{"formula": "Sc2Se2S", "sg": "C2/m", "xc": "r2SCAN", "mean Bader atomic volume of scandium [Å3]": 10.5, "mean Bader atomic volume of selenium [Å3]": 32.8, "mean Bader atomic volume of sulfur [Å3]": 29.2}
{"formula": "RuAuAl2", "sg": "P4/mmm", "xc": "r2SCAN", "mean Bader atomic volume of ruthenium [Å3]": 22.9, "mean Bader atomic volume of gold [Å3]": 23.6, "mean Bader atomic volume of aluminum [Å3]": 5.5}